Simulation summary

compound	space group	system	functional	result
Hf₂ZrO	No. 9	-	r²SCAN with the coupling to phonons	Sommerfeld constant γ from r2SCAN 2.87 mJ/(mol K²)
LiCa₂BiO	No. 123	-	MACE-MPA-0 (machine-learned potential)	lowest optical phonon frequency at Γ (imaginary shown as negative) 97.24 cm-1
(100)-oriented Fe₇Al surface	No. 139	-	r²SCAN	specific surface energy 2.43 J/m2
MnFe4B2P	I4/mcm	-	r²SCAN	plasma frequency ωp 3.56 eV; root-mean-square Fermi velocity 2.84 ×10⁵ m/s; resistivity–mean free path product (ρλ) 12.5 ×10⁻¹⁶ Ω m²; minimum plasma energy ħω_p 3.37 eV; ωp,max 3.65 eV; resistivity–mean free path product along the best axis 12.2 ×10⁻¹⁶ Ω m²
Cs2ThTe3	C2/m	-	r²SCAN+rVV10	electron effective mass for density of states calculations 2.3 m_e; Nc at 300 K 8.5e+19 per cm³; CB1–CB2 separation 0.03 eV; hole effective mass 2.0 m_e; valence-band density-of-states effective mass 2.4 m_e; effective density of states in the valence band at 300 K 9.4e+19 per cm³
Rb₂NaLaCl₆	No. 14	-	r²SCAN+rVV10	energy above hull (E_hull) 43 meV atom⁻¹; cohesive energy (E_coh) 3.98 eV/atom; ρ 2.95 g/cm^3
ordered CoGa₀.₇₅Al₀.₂₅	No. 123	-	r²SCAN	absorption cross section per unit volume of a small sphere in water from 400 to 700 nm 19 μm²/μm³; absorption cross section per unit volume of a small sphere in water from 700 to 1350 nm 6.7 μm²/μm³
Sc2MgRh	P4/mmm	-	r²SCAN	Vzz(Sc) 0.85 ×10²¹ V/m²; EFG asymmetry parameter η at the Sc site 0.00; unsigned quadrupole coupling constant (QCC) of Sc 4.52 MHz; highest-frequency Sc NQR line 0.969 MHz; Vzz(Mg) 0.48 ×10²¹ V/m²; EFG asymmetry parameter η at the Mg site 0.00
zircon (ZrSiO₄)	-	P substitutional on Si complexed with an O-site vacancy (P_Si–V_O)	r²SCAN	metastable (3+/2+) triple donor level above the valence band 2.03 eV; metastable (2+/+) double donor level above the valence band 0.96 eV; metastable (-/2-) double acceptor level above the valence band 4.76 eV; metastable (2-/3-) triple acceptor level above the valence band 4.78 eV
SmIr₂Si₂	No. 129	-	r²SCAN	elastic modulus c11 275 GPa; elastic modulus c12 155 GPa; elastic modulus c13 140 GPa; elastic modulus c33 294 GPa; elastic modulus c44 78.9 GPa; elastic modulus c66 71.1 GPa
(100)-oriented CaSc₂Zn₉ surface	No. 12	4.3 Å thin film	HISS	calculated band gap Eg 0.00 eV
NiAg₃Cu₄	No. 10	-	GGA-PBEsol	Debye temperature (elastic) 314.6 K